Simulation summary

[rigid-ion Morse (force field)] geikielite (MgTiO3) (R-3): volume of the conventional unit cell (hexagonal axes, Z = 6) = 317.0 Å³, volume per atom = 10.57 Å³
[r2SCAN meta-GGA] TaBi6O12 (R-3): conventional cell volume (hexagonal axes, 57 atoms) = 874.4 Å³
[r2SCAN+U] MnNbBr6 (P-31m): volume of the conventional unit cell = 257.1 Å³, number of atoms in the cell = 8
[r2SCAN meta-GGA] Ni4Li2AsP3 (Amm2): unit-cell volume = 266.4 Å³, number of formula units Z = 2, volume per atom = 13.32 Å³
[SG4] ZrMgN2 (I4_1/amd): unit cell volume = 179.8 Å³, number of atoms in the cell = 16, volume per atom = 11.24 Å³
[DFT (PBE)] Cd2STe (P3m1): cell volume (4 atoms) = 125.8 Å³
[r2SCAN+rVV10] RhLuPo (F-43m): volume of the unit cell = 277.7 Å³, number of formula units Z = 4
[r2SCAN meta-GGA] ZnBaOTe (Cmcm): volume of the conventional unit cell (16 atoms) = 378.6 Å³
[r2SCAN+rVV10] Cd30Hg4Te (P3): cell volume V (35 atoms) = 791.0 Å³
[r2SCAN meta-GGA] LaTeF (R-3m): unit-cell volume (hexagonal axes, 18 atoms) = 518.7 Å³
[DFT (PBEsol)] AlGa3InP5 (R3m): unit cell volume (hexagonal axes) = 635.5 Å³, number of formula units Z = 3
[r2SCAN meta-GGA] AlFeCrW (F-43m): cell volume (16 atoms) = 208.3 Å³
[WC] WTi5 (Cmmm): volume of the conventional unit cell = 197.5 Å³, number of formula units Z = 2
[r2SCAN meta-GGA] Ti9Co2MgI6 (Pmm2): volume of the unit cell (Z = 1) = 491.4 Å³
[HSE06 hybrid DFT] AgPdLu2 (P4/mmm): cell volume V (4 atoms) = 86.55 Å³
[SCAN+rVV10] Sc2SbTe (R3m): conventional cell volume (hexagonal axes, 12 atoms) = 304.7 Å³
[EAM (force field)] MoW3 (R-3m): unit-cell volume (hexagonal axes) = 190.5 Å³, number of formula units Z = 3, volume per atom = 15.87 Å³
[BLYP] SnVFe2 (Fm-3m): cell volume (16 atoms) = 228.2 Å³
[HSE06+D3] GeCl3 (R-3): unit cell volume (hexagonal axes, 24 atoms) = 792.1 Å³
[MS2] Bi2CaS4 (I422): unit cell volume (Z = 2) = 357.0 Å³
[r2SCAN meta-GGA] Au3Cu2Sb (Cmmm): cell volume V = 202.3 Å³, number of atoms in the cell = 12
[r2SCAN meta-GGA] EuIrSn2 (Cmcm): unit cell volume (Z = 4) = 370.4 Å³
[r2SCAN meta-GGA] Al2FeMn3B4 (Cm) (remark: doubtful): volume of the unit cell = 182.3 Å³, number of atoms in the cell = 20
[r2SCAN+U] CoO2 (Ia-3): volume of the unit cell (Z = 16) = 744.0 Å³
[DFT (PBEsol)] In2PAs (Cm): volume of the unit cell = 427.7 Å³, number of atoms in the cell = 16
[r2SCANh] TlCuZn14S16 (P3m1): cell volume V = 637.4 Å³, number of atoms in the cell = 32
[PET-OMat-S (machine-learned potential)] SnGe3O8 (R-3): cell volume V (hexagonal axes) = 347.3 Å³, number of formula units Z = 3
[r2SCAN meta-GGA] HfGe3O8 (Cc): conventional cell volume = 475.9 Å³, number of formula units Z = 4
[DFT-LDA] Ti2P2As3Cl3 (Cm): volume of the conventional unit cell (20 atoms) = 395.1 Å³
[r2SCAN+D4] filled skutterudite Os4CeP12: unit cell volume = 525.0 Å³, number of formula units Z = 2
[DFT (PBEsol)] NiPtIrTa (Pmmm): conventional cell volume = 56.35 Å³, number of atoms in the cell = 4
[MACE-MPA-0 (machine-learned potential)] Sr2ZnIn3 (Cm): cell volume (Z = 2) = 343.3 Å³